Computed values

With r²SCAN+rVV10, we obtain for GeSbCl [P3m1, #156] a volume of the unit cell (Z = 1) of 92.25 Å³. With MACE-MPA-0+D3(BJ) (machine-learned potential), we obtain for Na₂Al₂OSe₃ [C2, #5] a volume of the unit cell of 341.3 Å³ and a number of atoms in the cell of 16. Calculations on Cu3SnSb [P21/m] with r2SCAN meta-GGA yield a volume of the unit cell of 169.9 Å³, a number of atoms in the cell of 10 and a volume per atom of 16.99 Å³. Calculations on CsMnInF₆ [Imma, #74] with PBE+U yield a volume of the unit cell of 691.6 Å³ and a number of atoms in the cell of 36. With GGA-PBEsol, we obtain for FeNi₃ [I4/mmm, #139] a volume of the unit cell of 84.65 Å³ and a number of formula units Z of 2. Calculations on LaRh₃B₂ [P6/mmm, #191] with r2SCAN meta-GGA yield a volume of the unit cell (Z = 1) of 81.84 Å³ and a volume per atom of 13.64 Å³. Calculations on MoRhCoCu [F-43m] with DFT-LDA (remark: not the ground state; doubtful) yield a volume of the unit cell (16 atoms) of 198.5 Å³. With r²SCAN+rVV10, we obtain for C₁₃H₁₄CoN₂O₈S₂ [P1̄, #2] a volume of the unit cell of 816.8 Å³ and a number of atoms in the cell of 80. With HSE06+D3, we obtain for tetraiodomethane [I4̄2m, #121] a volume of the unit cell (10 atoms) of 407.0 Å³ and a volume per atom of 40.70 Å³. Calculations on MgAgZn [P6̄m2, #187] with LAK yield a volume of the unit cell (Z = 1) of 55.41 Å³ and a volume per atom of 18.47 Å³. With r2SCAN meta-GGA, we obtain for SnGeS₃ [P2₁/c, #14] a volume of the unit cell of 532.6 Å³ and a number of atoms in the cell of 20. Calculations on L12 AuCu₃ [Pm3̄m, #221] with GGA-PBE yield a volume of the unit cell of 54.70 Å³ and a number of atoms in the cell of 4. With r²SCANh, we obtain for Ag₄Ir₃V(SO₄)₈ [P1̄, #2] a volume of the unit cell (48 atoms) of 604.8 Å³. With GGA-PBEsol, we obtain for lithium metatantalate [Pm3̄m, #221] a volume of the unit cell (5 atoms) of 60.76 Å³ and a volume per atom of 12.15 Å³. With vdW-DF-cx, we obtain for wurtzite ZnSe [P63mc] a volume of the unit cell of 93.21 Å³ and a number of atoms in the cell of 4. With r2SCAN meta-GGA, we obtain for Y₃Ag [Pnma, #62] a volume of the unit cell (16 atoms) of 465.6 Å³ and a volume per atom of 29.10 Å³.